Computed values

BaPd2Au [R-3m] was studied in r2SCAN, where its distance to the convex hull equals 0.0 meV/atom, its cohesive energy equals 4.04 eV/atom, its electronic density of states at the Fermi level N(E_F) equals 0.28 per eV per atom, its bare electronic specific heat coefficient γ equals 2.60 mJ/(mol K²), its density ρ equals 10.67 g cm⁻³ and its SOC-corrected formation energy equals -0.623 eV/atom. Al6 Co1 Zn2 [No. 189] was studied in r2SCAN, where its distance to the convex hull equals 75 meV/atom, its cohesive energy equals 3.34 eV/atom, its electronic density of states at the Fermi level N(E_F) equals 0.32 per eV per atom, its bare electronic specific heat coefficient γ equals 6.84 mJ/(mol K²) and its density ρ equals 4.41 g cm⁻³.